NaSi (space group #156) was studied in rev-vdW-DF2, where its formation energy equals 0.03 eV/atom. ordered MgSb$_{1.25}$As$_{0.75}$ (space group #1) was studied in MS2, where its formation energy equals -0.21 eV/atom. MnPd$_{5}$ (space group #189) was studied in HSE06 (remark: not the ground state), where its formation energy equals -0.36 eV/atom. ScTi$_{3}$N$_{3}$ (space group #221) was studied in r²SCAN, where its formation energy equals -1.67 eV/atom. Sr$_{6}$IrAu (space group #12) was studied in r²SCAN+rVV10, where its formation energy equals -0.28 eV/atom. Sr6AuN (space group C2/m) was studied in LDA, where its formation energy equals -0.51 eV/atom. Na$_{2}$Al(OH)$_{4}$Cl (space group #129) was studied in r²SCAN, where its formation energy equals -1.82 eV/atom. Within r²SCAN, Zn10Ni3O16 (space group C2/m) is found to have a formation energy of -1.36 eV/atom.